{"formula": "Pb₃TiO₅ (lead titanium oxide)", "sg": "P2₁, #4", "case": "K on the Pb site", "xc": "the study of a defect (r²SCAN, against HSE06's band edges, with one trapped carrier's self-interaction removed)", "defect's formation energy in mid-gap, under the growth that favours it [eV]": -0.01}
{"formula": "HgZn₂BeTe₄ (mercury zinc beryllium telluride)", "sg": "P-4m2, #115", "case": "H interstitial", "xc": "the study of a defect (r²SCAN+rVV10, against HSE06's band edges)", "defect's formation energy in mid-gap, under the growth that favours it [eV]": 1.67}
{"formula": "β-iron tetraphosphide", "case": "H interstitial", "xc": "the study of a defect (r²SCAN, against HSE06's band edges)", "defect's formation energy in mid-gap, under the growth that favours it [eV]": 1.67}
{"formula": "Mg25Sn2As14", "sg": "P1", "case": "interstitial H", "xc": "the study of a defect (r²SCAN+rVV10, against HSE06's band edges)", "defect's formation energy in mid-gap, under the growth that favours it [eV]": 1.05}
{"formula": "Sr₃Al₂O₅Te", "sg": "P4/mmm, #123", "case": "H interstitial", "xc": "the study of a defect (r²SCAN, against HSE06's band edges)", "defect's formation energy in mid-gap, under the growth that favours it [eV]": 1.00}
{"formula": "Al₂GeTe", "sg": "I-42d, #122", "case": "Ni on the Al site", "xc": "the study of a defect (r²SCAN, against HSE06's band edges)", "defect's formation energy in mid-gap, under the growth that favours it [eV]": 3.15}
{"formula": "HfTe₈Cl₆", "sg": "P-1, #2", "case": "S on the Cl site", "xc": "the study of a defect (r²SCAN+rVV10, against HSE06's band edges, with one trapped carrier's self-interaction removed)", "defect's formation energy in mid-gap, under the growth that favours it [eV]": 0.67}
{"formula": "ZnBeSnSiN4", "sg": "I-4", "case": "Li on Zn's site", "xc": "the study of a defect (r²SCAN, against HSE06's band edges, with one trapped carrier's self-interaction removed)", "defect's formation energy in mid-gap, under the growth that favours it [eV]": 1.02}
{"formula": "copper diphosphide (CuP₂)", "sg": "P2₁/c, #14", "case": "H interstitial", "xc": "the study of a defect (r²SCAN+rVV10, against HSE06's band edges)", "defect's formation energy in mid-gap, under the growth that favours it [eV]": 2.06}
{"formula": "ordered Mg₀.₂₅Cd₀.₅Zn₀.₂₅Se", "sg": "I-4, #82", "case": "Ag on the Mg site", "xc": "the study of a defect (r²SCAN+rVV10, against HSE06's band edges, with one trapped carrier's self-interaction removed)", "defect's formation energy in mid-gap, under the growth that favours it [eV]": 0.57, "defect's formation energy in mid-gap on its cheapest site, under the growth that favours it [eV]": 0.57}
{"formula": "Sr₂ZnS₃ (strontium zinc sulfide)", "sg": "Pnma, #62", "case": "Sb on the S site", "xc": "the study of a defect (r²SCAN, against HSE06's band edges)", "defect's formation energy in mid-gap, under the growth that favours it [eV]": 1.43}